Simulation summary

At the HSE level, BaZnCoF6 (space group C2/c) shows a largest sphere-integrated Co moment magnitude of 2.65 Bohr magnetons.
At the HSE level, La3AgFe4O12 (space group Pm) shows a largest sphere-integrated Fe moment magnitude of 3.80 Bohr magnetons and a largest sphere-integrated O moment magnitude of 0.14 Bohr magnetons.
At the HSE level, C8H14CuO12 (space group No. 4) shows a largest sphere-integrated Cu moment magnitude of 0.78 Bohr magnetons.
According to HSE, Cs2CaU2O7 (space group No. 139) has a largest sphere-integrated U moment magnitude of 0.83 Bohr magnetons.
According to HSE, Mn(SeO3)2 (space group No. 14) has a largest sphere-integrated Mn moment magnitude of 2.64 Bohr magnetons.
At the HSE level, Ca2AgWO6 (space group P1) shows a largest sphere-integrated Ag moment magnitude of 0.47 Bohr magnetons and a largest sphere-integrated O moment magnitude of 0.18 Bohr magnetons.
According to HSE, Sc7RhCl12 (space group No. 148) has a largest sphere-integrated Sc moment magnitude of 0.57 Bohr magnetons.
At the HSE level, CsNiGaF6 (space group No. 74) shows a largest sphere-integrated Ni moment magnitude of 1.76 Bohr magnetons.
At the HSE level, FrMn4O8 (space group No. 12) shows a largest sphere-integrated Mn moment magnitude of 3.30 Bohr magnetons.
According to HSE, MnIn2CrO6 (space group No. 1) has a largest sphere-integrated Mn moment magnitude of 3.37 Bohr magnetons and a largest sphere-integrated Cr moment magnitude of 2.43 Bohr magnetons.
According to HSE, NiAl2Br8 (space group No. 15) has a largest sphere-integrated Ni moment magnitude of 1.65 Bohr magnetons.
According to HSE, Mn3Fe4V6O24 (space group No. 2) has a largest sphere-integrated Mn moment magnitude of 4.16 Bohr magnetons and a largest sphere-integrated Fe moment magnitude of 4.00 Bohr magnetons.
At the HSE level, CaAcMo2O8 (space group No. 82) shows a largest sphere-integrated Mo moment magnitude of 0.44 Bohr magnetons.
At the HSE level, Li2Ni2PtO6 (space group C2/m) shows a largest sphere-integrated Ni moment magnitude of 0.91 Bohr magnetons and a largest sphere-integrated O moment magnitude of 0.10 Bohr magnetons.
According to HSE, FeCoAlSi (space group No. 216) has a largest sphere-integrated Fe moment magnitude of 1.25 Bohr magnetons and a largest sphere-integrated Co moment magnitude of 0.97 Bohr magnetons.
At the HSE level, GeVF4 (space group No. 31) shows a largest sphere-integrated V moment magnitude of 2.22 Bohr magnetons.
According to HSE, inverse spinel NiGa2O4 (space group No. 74) has a largest sphere-integrated Ni moment magnitude of 1.69 Bohr magnetons.
According to HSE, Tl2CuCl2F2 (space group No. 64) has a largest sphere-integrated Cu moment magnitude of 0.74 Bohr magnetons.
According to HSE, Li2CuP4O12 (space group P-1) has a largest sphere-integrated Cu moment magnitude of 0.78 Bohr magnetons.
At the HSE level, CuNiTeO6 (space group No. 102) shows a largest sphere-integrated Cu moment magnitude of 1.12 Bohr magnetons, a largest sphere-integrated Ni moment magnitude of 0.94 Bohr magnetons and a largest sphere-integrated O moment magnitude of 0.12 Bohr magnetons.
According to HSE, Rb3MoF6 (space group No. 14) has a largest sphere-integrated Mo moment magnitude of 1.76 Bohr magnetons.
According to HSE, NiFeTeO6 (space group No. 102) has a largest sphere-integrated Fe moment magnitude of 4.00 Bohr magnetons and a largest sphere-integrated Ni moment magnitude of 1.10 Bohr magnetons.
At the HSE level, CsHgCdF6 (space group No. 12) shows a largest sphere-integrated Hg moment magnitude of 0.34 Bohr magnetons and a largest sphere-integrated F moment magnitude of 0.17 Bohr magnetons.
According to HSE, Sr2ErMoO6 (space group No. 14) (remark: 4f moments left out) has a largest sphere-integrated Mo moment magnitude of 0.52 Bohr magnetons.
According to HSE, Cs2TaCl4F2 (space group No. 12) has a largest sphere-integrated Ta moment magnitude of 0.34 Bohr magnetons.
At the HSE level, KLiCeBr5 (space group C2/c) shows a largest sphere-integrated Ce moment magnitude of 0.99 Bohr magnetons.
At the HSE level, CaFe4(PO4)4 (space group P-1) shows a largest sphere-integrated Fe moment magnitude of 3.93 Bohr magnetons and a largest sphere-integrated O moment magnitude of 0.12 Bohr magnetons.
According to HSE, C6H9ClCuN2O4 (space group No. 2) has a largest sphere-integrated Cu moment magnitude of 0.73 Bohr magnetons.
According to HSE, BaSc(BO3)2 (space group No. 148) has a largest sphere-integrated O moment magnitude of 0.12 Bohr magnetons.
At the HSE level, Mn6O11F (space group No. 38) shows a largest sphere-integrated Mn moment magnitude of 3.11 Bohr magnetons.
At the HSE level, Na4Y3MoO8 (space group No. 166) shows a largest sphere-integrated Mo moment magnitude of 1.81 Bohr magnetons.
At the HSE level, Ba3Fe2HfO9 (space group No. 164) shows a largest sphere-integrated Fe moment magnitude of 3.61 Bohr magnetons and a largest sphere-integrated O moment magnitude of 0.10 Bohr magnetons.